DFT results

| Compound | measured | Functional | Remark | Result |
|---|---|---|---|---|
| Os on diamond(001) | - | r2SCAN with HSE06 band edges | this method failed its lab check | Schottky barrier height for electrons 4.40 eV; Schottky barrier height for holes 0.89 eV |
| Pm-3m CoAl(100) on I-4 ZnAl2Te4(100) | - | r2SCAN+rVV10 with HSE06 band edges | this method failed a lab check: a barrier's change between two metals on one substrate | Schottky barrier height for electrons 1.81 eV; Schottky barrier height for holes 0.38 eV |
| baddeleyite-structured ZrO$_2$($\bar{1}$11) covered by Bi(0001) | - | r2SCAN+rVV10 with HSE06 band edges | - | Schottky barrier height for electrons 1.57 eV |
| Ir(001) on WO3(−101) (monoclinic tungsten trioxide structure) | - | r2SCAN+rVV10 with HSE06 band edges | - | Schottky barrier height for electrons 0.0632 eV |
| cubic ZrW$_2$(110) contact on cubic TbNiSb(110) | - | r2SCAN+rVV10 with HSE06 band edges | this method failed a lab check: a barrier's change between two metals on one substrate; 4f levels left out | Schottky barrier height for electrons 0.17 eV; Schottky barrier height for holes 0.28 eV |
| Pnnm CuSe2(010) on Pmc21 AlGaN2(100) [wurtzite (11-20)], fit 2 | - | r2SCAN+rVV10 with HSE06 band edges | this method failed a lab check: a barrier's change between two metals on one substrate | Schottky barrier height for electrons 2.83 eV; Schottky barrier height for holes 1.56 eV |
| Fm-3m LaS(100) on Fd-3m ZnGa2O4(100) | - | r2SCAN+rVV10 with HSE06 band edges | this method failed a lab check: a barrier's change between two metals on one substrate | Schottky barrier height for electrons 0.30 eV; Schottky barrier height for holes 4.11 eV |
| monolayer ZrS3 on Cr(110) | - | r2SCAN+rVV10 with HSE06 band edges | the sheet didn't stay whole; this method failed a lab check: a barrier's change between two contacts, against spectra | Schottky barrier height for electrons -0.0687 eV; Schottky barrier height for holes 2.09 eV |
| cubic LaRu$_2$(111) contact on hexagonal MoTe$_2$(0001) | - | r2SCAN+rVV10 with HSE06 band edges | this method failed a lab check: a barrier's change between two metals on one substrate | Schottky barrier height for electrons 0.290 eV; Schottky barrier height for holes 0.918 eV |
| Mo(110) on Si3N4(0001) (α-silicon nitride structure) | - | r2SCAN+rVV10 with HSE06 band edges | - | Schottky barrier height for electrons 3.67 eV |
| single-layer MoSi$_2$N$_4$ in contact with Al(100) | - | r2SCAN+rVV10 with HSE06 band edges | this method failed a lab check: a barrier's change between two contacts, against spectra | Schottky barrier height for electrons 0.684 eV; Schottky barrier height for holes 1.693 eV |
| Ni(001) on HfGeO4(001) (scheelite structure) | - | r2SCAN+rVV10 with HSE06 band edges | - | Schottky barrier height for electrons 2.07 eV |
| Er/3C-SiC(100) metal-semiconductor junction | Er on SiC (6H): Schottky barrier for electrons 1.2 eV (single crystal, (0001) face, 298 K, n-type, Si-face, XPS) | r2SCAN with HSE06 band edges | this method failed its lab check; 4f levels left out | Schottky barrier height for electrons 0.37 eV; Schottky barrier height for holes 1.85 eV |
| cubic TiRu(110) contact on trigonal B$_2$O$_3$(01$\bar{1}$1) | - | r2SCAN+rVV10 with HSE06 band edges | this method failed a lab check: a barrier's change between two metals on one substrate | Schottky barrier height for electrons 3.26 eV; Schottky barrier height for holes 5.25 eV |
| cubic Au(100) contact on tetragonal PbClF(001) | - | r2SCAN+rVV10 with HSE06 band edges | this method failed a lab check: a barrier's change between two metals on one substrate | Schottky barrier height for electrons 0.952 eV; Schottky barrier height for holes 3.34 eV |
| tetragonal Hf$_3$Te$_2$(001) contact on cubic LiCl(100) | - | r2SCAN+rVV10 with HSE06 band edges | this method failed a lab check: a barrier's change between two metals on one substrate | Schottky barrier height for electrons 4.17 eV; Schottky barrier height for holes 3.72 eV |
| Zr2Ni on α-Ga2O3(0001) | - | r2SCAN with HSE06 band edges | this method failed its lab check | Schottky barrier height for electrons 0.19 eV; Schottky barrier height for holes 4.43 eV |
| ScCo/InGaAs$_2$(001) metal-semiconductor junction | - | r2SCAN with HSE06 band edges | this method failed its lab check | Schottky barrier height for electrons -0.33 eV; Schottky barrier height for holes 0.85 eV |
| Cmcm NiB(010) on Fm-3m Na2Te(110) | - | r2SCAN+rVV10 with HSE06 band edges | this method failed a lab check: a barrier's change between two metals on one substrate | Schottky barrier height for electrons 0.72 eV; Schottky barrier height for holes 2.00 eV |
| P4/mmm TiAl(110) on Pnma La2TiO5(010) | - | r2SCAN+rVV10 with HSE06 band edges | this method failed a lab check: a barrier's change between two metals on one substrate | Schottky barrier height for electrons 0.77 eV; Schottky barrier height for holes 4.32 eV |
| PdIn on AlAs(001) | - | r2SCAN with HSE06 band edges | this method failed a lab check: a barrier's change between two contacts on one III–V crystal; this method failed a lab check: a barrier's change between two nitrides or other such compounds on Si or Ge | Schottky barrier height for electrons 0.94 eV; Schottky barrier height for holes 1.05 eV |
| CoSi$_2$/Ge(111) metal-semiconductor junction | - | r2SCAN with HSE06 band edges | - | Schottky barrier height for electrons 0.706 eV; Schottky barrier height for holes -0.0534 eV |
| TiN/H-terminated diamond(110) metal-semiconductor junction | - | r2SCAN with HSE06 band edges | this method failed its lab check | Schottky barrier height for electrons 4.44 eV; Schottky barrier height for holes 0.86 eV |
| orthorhombic Cu$_3$Sn(001) contact on cubic NaBr(100) | - | r2SCAN+rVV10 with HSE06 band edges | this method failed a lab check: a barrier's change between two metals on one substrate | Schottky barrier height for electrons 2.36 eV; Schottky barrier height for holes 2.98 eV |